DFT results

zinc-blende GaAs was studied in PBE+D3, where its unit cell volume equals 188.1 Å³ and its number of atoms in the cell equals 8. tetragonal indium lead telluride InPbTe2 (P4/mmm, No. 123) was studied in r2SCAN meta-GGA, where its unit cell volume equals 131.4 Å³, its number of atoms in the cell equals 4 and its volume per atom equals 32.85 Å³. orthorhombic Ru4Pt3 intermetallic (Imm2, No. 44) was studied in PET-OMat-S (machine-learned potential), where its unit cell volume equals 203.5 Å³, its number of atoms in the cell equals 14 and its volume per atom equals 14.53 Å³. tetragonal YIn(AsO4)2 (I-4m2, No. 119) was studied in r2SCAN meta-GGA, where its unit cell volume equals 303.1 Å³ and its number of atoms in the cell equals 24. Within PET-MAD-S 1.6 (machine-learned potential), CdZn4S5 (R3m) is found to have a unit cell volume (hexagonal axes) of 619.8 Å³ and a number of formula units Z of 3. orthorhombic lutetium selenide Lu2Se3 (Fddd, No. 70) was studied in r2SCAN meta-GGA, where its unit cell volume equals 2164 Å³ and its number of formula units Z equals 16. cubic barium uranium chromium oxide Ba2UCrO6 (Fm-3m, No. 225) was studied in PET-OMat-S (machine-learned potential), where its unit cell volume equals 596.0 Å³ and its number of formula units Z equals 4. tetragonal LaV2Si2C (P4/mmm, No. 123) was studied in r2SCAN meta-GGA, where its unit cell volume equals 92.70 Å³ and its number of formula units Z equals 1. tetragonal Al2Y intermetallic (I4/mmm, No. 139) was studied in DFT-LDA, where its unit cell volume (6 atoms) equals 119.8 Å³. TaNb (P4/nmm) was studied in r2SCAN meta-GGA, where its unit cell volume equals 72.05 Å³ and its number of formula units Z equals 2. hexagonal Sc5Si3C (P63/mcm, No. 193) was studied in r2SCAN+rVV10, where its unit cell volume (Z = 2) equals 316.3 Å³. PbPtS2 (P4bm) was studied in r2SCAN meta-GGA, where its unit cell volume (8 atoms) equals 177.1 Å³. Within r2SCAN+rVV10, Zr2PtSb4 (Pbam) is found to have a unit cell volume (Z = 2) of 347.6 Å³. tetragonal MoPtCo6 intermetallic (P4/mmm, No. 123) was studied in OFR2, where its unit cell volume (8 atoms) equals 91.42 Å³. Within r2SCAN meta-GGA, NbVP2S6 (C2) is found to have a unit cell volume of 412.6 Å³ and a number of formula units Z of 2. orthorhombic magnesium manganese telluride MgMn3Te4 (Fdd2, No. 43) was studied in r2SCAN+rVV10, where its unit cell volume equals 1579 Å³ and its number of atoms in the cell equals 64. rhombohedral MgGeO3 (R32, No. 155) was studied in MACE-MPA-0+D3(BJ) (machine-learned potential), where its unit cell volume (hexagonal axes) equals 294.0 Å³ and its number of formula units Z equals 6. Within r2SCAN+rVV10, monoclinic cesium lithium magnesium telluride CsLiMgTe2 (C2/m, No. 12) is found to have a unit cell volume of 685.4 Å³ and a number of formula units Z of 4. Within PET-OMAD-S (machine-learned potential), tetragonal BaYAg2 intermetallic (P4/mmm, No. 123) is found to have a unit cell volume of 108.2 Å³ and a number of atoms in the cell of 4. Within DFT-LDA, rhombohedral indium aluminum phosphide In4AlP5 (R3m, No. 160) is found to have a unit cell volume (hexagonal axes) of 722.5 Å³ and a number of formula units Z of 3. Within DFT (PBE), EuCd2P2 (P-3m1) is found to have a unit cell volume (Z = 1) of 116.7 Å³. Within r2SCAN+U, pyrochroite Mn(OH)2 is found to have a unit cell volume (5 atoms) of 44.85 Å³. BaScCoO6 (P312) was studied in BEEF-vdW, where its unit cell volume (9 atoms) equals 139.4 Å³. Within r2SCAN+U, tetragonal sodium manganese oxide NaMn3O4 (I-4, No. 82) is found to have a unit cell volume of 199.5 Å³, a number of atoms in the cell of 16 and a volume per atom of 12.47 Å³. orthorhombic lithium vanadium selenide Li3VSe4 (Imm2, No. 44) was studied in DFT (PBEsol), where its unit cell volume (32 atoms) equals 783.2 Å³. tetragonal Hf2PdGa2 intermetallic (P4/mbm, No. 127) was studied in r2SCAN meta-GGA, where its unit cell volume (10 atoms) equals 174.7 Å³. Within r2SCAN meta-GGA, monoclinic potassium tantalum selenide KTaSe3 (P21/c, No. 14) is found to have a unit cell volume of 574.6 Å³, a number of formula units Z of 4 and a volume per atom of 28.73 Å³. triclinic RbNpH2Cl8 (P-1, No. 2) was studied in r2SCAN+rVV10, where its unit cell volume (Z = 1) equals 336.4 Å³. monoclinic Ce2NpN2Se2 (C2/m, No. 12) was studied in r2SCAN meta-GGA, where its unit cell volume (14 atoms) equals 305.6 Å³. Within HSE06 hybrid DFT, tetragonal HfBi2 intermetallic (P4/nmm, No. 129) is found to have a unit cell volume (6 atoms) of 160.7 Å³. tetragonal HfMoGa intermetallic (I4mm, No. 107) was studied in vdW-DF3-opt2, where its unit cell volume (6 atoms) equals 102.5 Å³. Within PBEsol0, rock-salt BaTe (Fm-3m, No. 225) is found to have a unit cell volume of 335.3 Å³, a number of atoms in the cell of 8 and a volume per atom of 41.92 Å³.